Computed values

* TaNb₁₄Ir [Cmmm, no. 65]: DFT-r2SCAN color coordinate L* 82, CIELAB a* (+ red, − green) 1, b* value 4, CIELAB chroma 4